Task: estimate the r2SCAN+rVV10 result for monolayer MoTe2 in contact with Bi (0001).
Answer: ideal work of separation (unrelaxed) 0.302 J m-2, interface distance d 3.43 angstrom, work function Φ of the contact 4.22 eV and vacuum level with the sheet relative to that without it -0.195 eV

Task: estimate the r2SCAN+rVV10 result for monolayer WS2 in contact with Zr (10-10).
Answer: ideal work of separation (unrelaxed) 1.829 J m-2, interface distance d 2.088 angstrom, work function Φ of the contact 3.975 eV and vacuum level with the sheet relative to that without it 0.517 eV

Task: estimate the r2SCAN+rVV10 result for monolayer WSSe (Se side down) in contact with NiSi2 (110).
Answer: ideal work of separation (unrelaxed) 0.353 J m-2, interface distance d 3.42 angstrom, work function Φ of the contact 5.031 eV and vacuum level with the sheet relative to that without it 0.452 eV

Task: estimate the r2SCAN+rVV10 result for monolayer α-In2Se3 (tetrahedral In down) on Pt(111).
Answer: ideal work of separation (unrelaxed) 0.943 J m-2, interface distance d 2.40 angstrom, work function Φ of the contact 5.84 eV and vacuum level with the sheet relative to that without it 0.131 eV

Q: What does r2SCAN+rVV10 give for monolayer SnO in contact with Cu (110)?
A: The ideal work of separation (unrelaxed) is 1.21 J m-2, the interface distance d is 2.18 angstrom, the work function Φ of the contact is 4.50 eV and the vacuum level with the sheet relative to that without it is -0.656 eV.

Task: estimate the r2SCAN+rVV10 result for monolayer MoSe2 in contact with Ti (10-11) (remark: the sheet didn't stay whole).
Answer: ideal work of separation (unrelaxed) 2.754 J m-2, interface distance d 1.832 angstrom, work function Φ of the contact 4.127 eV and vacuum level with the sheet relative to that without it 0.535 eV

Task: estimate the r2SCAN+rVV10 result for monolayer MoS2 in contact with Ir (111).
Answer: ideal work of separation (unrelaxed) 1.486 J m-2, interface distance d 2.28 angstrom, work function Φ of the contact 5.596 eV and vacuum level with the sheet relative to that without it -0.675 eV

Q: What does r2SCAN+rVV10 give for monolayer GaTe in contact with Mo (111) (remark: the sheet didn't stay whole)?
A: The ideal work of separation (unrelaxed) is 3.534 J m-2, the interface distance d is 1.438 angstrom, the work function Φ of the contact is 4.130 eV and the vacuum level with the sheet relative to that without it is 0.608 eV.

Task: estimate the r2SCAN+rVV10 result for monolayer MoS2 on Cu(100).
Answer: ideal work of separation (unrelaxed) 1.09 J m-2, interface distance d 2.24 angstrom, work function Φ of the contact 4.68 eV and vacuum level with the sheet relative to that without it 0.109 eV